Calculated properties

La3Se4 on 3C-SiC(001)
functional: r2SCAN with HSE06 band edges
remark: this method failed its lab check
electron barrier: -0.08 eV
hole barrier: 2.30 eV

ZrH/β-Ga2O3(100) Schottky contact
functional: r2SCAN with HSE06 band edges
remark: this method failed its lab check
electron barrier: 0.24 eV
hole barrier: 3.95 eV

Sc3InN(110) [Pm-3m]/Sc2S3(001) [Fddd] interface
functional: r2SCAN+rVV10 with HSE06 band edges
remark: this method failed a lab check: a barrier's change between two metals on one substrate
electron barrier: 0.22 eV
hole barrier: 1.71 eV

Cu15Si4(110) [I-43d]/Li3Sb(110) [Fm-3m] interface
functional: r2SCAN+rVV10 with HSE06 band edges
remark: this method failed a lab check: a barrier's change between two metals on one substrate
electron barrier: 0.72 eV
hole barrier: 0.31 eV

TaB2(10-11) [P6/mmm]/ZrO2(110) [Fm-3m] interface, lattice match 2
functional: r2SCAN+rVV10 with HSE06 band edges
remark: this method failed a lab check: a barrier's change between two metals on one substrate
electron barrier: 1.16 eV
hole barrier: 3.83 eV

the interface of TiN(001) on InP(001)
functional: DFT (r2SCAN)
remark: an idealized interface; this method failed its lab check on Si and Ge
electron barrier: 0.03 eV
hole barrier: 1.00 eV

Mo(110) on ZrSiO4(100) (zircon structure)
functional: r2SCAN+rVV10 with HSE06 band edges
electron barrier: 1.91 eV

Cu(100)/single-layer WS2 junction
functional: r2SCAN+rVV10 with HSE06 band edges
remark: this method failed a lab check: a barrier's change between two contacts, against spectra
electron barrier: 0.623 eV
hole barrier: 1.443 eV

Y2C(0001) [R-3m]/InN(0001)A [P6_3mc] interface
functional: r2SCAN+rVV10 with HSE06 band edges
remark: this method failed a lab check: a barrier's change between two metals on one substrate
electron barrier: -0.0463 eV
hole barrier: 0.731 eV

Pt(111) [Fm-3m]/CsS(010) [Immm] interface
functional: r2SCAN+rVV10 with HSE06 band edges
remark: this method failed a lab check: a barrier's change between two metals on one substrate
electron barrier: 2.10 eV
hole barrier: 0.61 eV

ErAu/SiGe(110) Schottky contact
functional: r2SCAN with HSE06 band edges
remark: this method failed its lab check; 4f levels left out
electron barrier: 0.62 eV
hole barrier: 0.41 eV

monolayer HfSe2 on Pt(111)
functional: r2SCAN+rVV10 with HSE06 band edges
remark: this method failed a lab check: a barrier's change between two contacts, against spectra
electron barrier: 0.451 eV
hole barrier: 0.685 eV

Ti on InAs(110)
functional: r2SCAN with HSE06 band edges
remark: this method failed a lab check: a barrier's change between two contacts on one III–V crystal; this method failed a lab check: a barrier's change between two nitrides or other such compounds on Si or Ge
electron barrier: -0.48 eV
hole barrier: 0.73 eV

Cu6Sn5(100) [C2/c]/InP(110) [F-43m] interface
functional: r2SCAN+rVV10 with HSE06 band edges
remark: this method failed a lab check: a barrier's change between two metals on one substrate
electron barrier: 0.384 eV
hole barrier: 0.998 eV

Zr(10-10) [P6_3/mmc]/LiCl(100) [Fm-3m] interface
functional: r2SCAN+rVV10 with HSE06 band edges
remark: this method failed a lab check: a barrier's change between two metals on one substrate
electron barrier: 2.39 eV
hole barrier: 5.50 eV

Ta5B6/InAlAs2(110) Schottky contact
functional: r2SCAN with HSE06 band edges
remark: this method failed its lab check
electron barrier: 0.40 eV
hole barrier: 0.96 eV

Au(001)/A-type sesquioxide-structured La2O3(0001) interface
functional: r2SCAN+rVV10 with HSE06 band edges
electron barrier: 3.13 eV

NbAs(101) [I4_1md]/Pd3P2S8(0001) [P-3m1] interface
functional: r2SCAN+rVV10 with HSE06 band edges
remark: this method failed a lab check: a barrier's change between two metals on one substrate
electron barrier: 1.23 eV
hole barrier: 1.29 eV

NiAl(110)/Zr-terminated orthorhombic perovskite-structured SrZrO3(101) interface
functional: r2SCAN+rVV10 with HSE06 band edges
electron barrier: 2.06 eV

CuTe(001) [Pmmn]/BaTiO3(100) [Amm2] interface
functional: r2SCAN+rVV10 with HSE06 band edges
remark: this method failed a lab check: a barrier's change between two metals on one substrate
electron barrier: 2.82 eV
hole barrier: 0.70 eV

CuAu3(111) [Pm-3m]/ZnGeO3(0001) [R-3] interface
functional: r2SCAN+rVV10 with HSE06 band edges
remark: this method failed a lab check: a barrier's change between two metals on one substrate
electron barrier: 1.74 eV
hole barrier: 2.73 eV

RuAl(100) [Pm-3m]/InGaO3(0001) [P6_3/mmc] interface, lattice match 4
functional: r2SCAN+rVV10 with HSE06 band edges
remark: this method failed a lab check: a barrier's change between two metals on one substrate
electron barrier: 0.437 eV
hole barrier: 2.86 eV

Au(001) on YOF(0001) (rhombohedral oxyfluoride structure)
functional: r2SCAN+rVV10 with HSE06 band edges
electron barrier: 3.99 eV

Ir(100)/single-layer GeSe junction
functional: r2SCAN+rVV10 with HSE06 band edges
remark: the sheet didn't stay whole; this method failed a lab check: a barrier's change between two contacts, against spectra
electron barrier: 0.555 eV
hole barrier: 1.315 eV

YGe(111) [Cmcm]/CaZn2P2(0001) [P-3m1] interface
functional: r2SCAN+rVV10 with HSE06 band edges
remark: this method failed a lab check: a barrier's change between two metals on one substrate
electron barrier: 0.959 eV
hole barrier: 0.538 eV

NiSi on Si(110), with segregated F
functional: r2SCAN with HSE06 band edges
remark: this method failed its lab check
electron barrier: 0.49 eV
hole barrier: 0.62 eV

RhBi/ZnO(0001) Schottky contact
functional: r2SCAN with HSE06 band edges
remark: this method failed its lab check
electron barrier: -0.59 eV
hole barrier: 3.09 eV

Y on AlAs(001)
functional: r2SCAN with HSE06 band edges
remark: this method failed a lab check: a barrier's change between two contacts on one III–V crystal; this method failed a lab check: a barrier's change between two nitrides or other such compounds on Si or Ge
electron barrier: 0.36 eV
hole barrier: 1.63 eV

CuAl(10-1) [C2/m]/RbDyO2(10-14) [R-3m] interface
functional: r2SCAN+rVV10 with HSE06 band edges
remark: this method failed a lab check: a barrier's change between two metals on one substrate; 4f levels left out
electron barrier: 1.02 eV
hole barrier: 4.02 eV

TaB2 on In2AsP(001)
functional: r2SCAN with HSE06 band edges
remark: this method failed a lab check: a barrier's change between two contacts on one III–V crystal; this method failed a lab check: a barrier's change between two nitrides or other such compounds on Si or Ge
electron barrier: -0.08 eV
hole barrier: 0.83 eV

Cr(110)/X1 oxyorthosilicate-structured La2SiO5(−101) interface
functional: r2SCAN+rVV10 with HSE06 band edges
electron barrier: 2.05 eV

MgGa2/Si(111) Schottky contact
functional: r2SCAN with HSE06 band edges
remark: this method failed its lab check
electron barrier: 0.54 eV
hole barrier: 0.58 eV